Computed values

r2SCAN+rVV10 gives InIBr$_4$ [C2/c] a principal component of the electric field gradient at the indium site of -0.93 ×10²¹ V/m², an indium electric field gradient (EFG) asymmetry parameter of 0.23, an absolute value of the nuclear quadrupole coupling constant of indium of 17.4 MHz, a highest pure quadrupole resonance frequency of indium of 2.89 MHz, a principal component of the electric field gradient at the iodine site of 175 ×10²¹ V/m² and an iodine electric field gradient (EFG) asymmetry parameter of 0.01.

r2SCAN predicts that YCu$_2$Si [P6$_3$/mmc] has an enthalpy of formation of -0.5 eV/atom.